Crystal, Symmetry, Case, Method, Result
InGaS2, P-3m1, "sheet, 1 layer", r²SCAN+D3(BJ), energy of cleavage 0.26 J/m²
KTcCuH9, "Amm2, no. 38", -, DFT-r2SCAN, calculated minimum direct energy gap 2.64 eV
AlCrO4H2, "P-3m1, no. 164", -, DFT-HSE06, calculated minimum direct energy gap 5.34 eV
InGa2Al3N6, "Cm, no. 8", "+2.4% biaxial strain in (010), no Poisson relaxation", HSE06@PBE, calculated Eg 2.73 eV
ZrGeC2, R3m, -, DFT-PBEsol, "lowest zone-center optical phonon frequency (negative if imaginary) 96.86 cm-1; average lattice thermal conductivity at room temperature 65.75 W/(m K); lattice contribution to the thermal conductivity normal to the c axis at room temperature 79.18 W/(m K); κL along the c axis at room temperature 38.89 W/(m K); κl,avg (300 K, no isotope scattering) 90.23 W/(m K)"
CsTi4Cu2Bi2, "P4/mmm, no. 123", -, DFT-r2SCAN, mass per unit volume 6.57 g/cc; energy of cohesion 3.70 eV atom⁻¹; N(EF) 0.54 per eV per atom
Mg2Zn3Si4As9, "C2, no. 5", -, DFT-r2SCAN, formation energy from the elements -0.29 eV atom⁻¹
antifluorite rubidium telluride, "Fm-3m, no. 225", -3% axial strain in the [001] direction, DFT-PBE, average volume per atom 52.2 Å³ per atom
Li3Ni2Ga3, "I-42d, no. 122", -, DFT-PBE, average volume per atom 12.9 Å³ per atom
GaAl3Sb2As2, "P-4m2, no. 115", -, DFT-PBEsol, mass per unit volume 4.374 g/cc; nearest-neighbor distance averaged over all atoms 2.541 Å; a-axis lattice constant 4.192 Å; c-axis lattice parameter 11.75 Å; average distance from the Sb site to its 4 nearest neighbors 2.625 Å
AuAg2Sn, P-6m2, -, PET-OMat-S (machine-learned potential), lowest zone-center optical phonon frequency (negative if imaginary) 36.14 cm-1
AgAlSnSe4, "I-4, no. 82", -, r²SCAN+rVV10, formation energy from the elements -0.58 eV atom⁻¹